DFT results

Q: What does HSE give for rhombohedral Al$_{4}$C$_{3}$?
A: The total spin moment is 0.00 μB per formula unit.

Q: What does r²SCAN give for Cu$_{8}$Hg$_{3}$Ge$_{4}$RuTe$_{8}$S$_{8}$ in Imm2?
A: The net moment is 0.00 μB per formula unit.

Q: What does r2SCAN+U give for CoGeF$_{8}$ in P$\bar{1}$?
A: The magnetic moment is 0.00 μB/formula unit.

Q: What does r2SCAN+rVV10 give for SnMoO$_{5}$ in Cc?
A: The total magnetic moment is 0.00 μB/formula unit.

Task: estimate the r2SCAN+rVV10 result for MgCdZn$_{2}$Te$_{4}$ in I$\bar{4}$2m.
Answer: total magnetic moment 0.00 μB/formula unit

Q: What does HSE06+D3 give for HgCdTeS in R3m?
A: The total spin moment is 0.00 μB/formula unit.

Q: What does r2SCAN+rVV10 give for BaSr$_{3}$In$_{2}$O$_{6}$Cl$_{2}$ in P2$_{1}$?
A: The net magnetic moment is 0.00 μB/formula unit.

Q: What does r²SCAN give for La$_{3}$BeCrS$_{7}$ in P6$_{3}$?
A: The magnetic moment is 0.00 μB/formula unit.